Calculated properties

Q: What does HSE06 give for TaNi5 in Cmmm?
A: The density of electronic states g(E) within roughly 0.2 eV on either side of the Fermi level is 0.421 states/eV per atom, the G_Hill is 90.61 GPa, the E_Hill is 239.4 GPa, the isotropic Poisson ratio (VRH) is 0.321, the longitudinal acoustic velocity (polycrystalline average) is 5.486 km/s and the aggregate shear-wave velocity V_S is 2.814 km/s.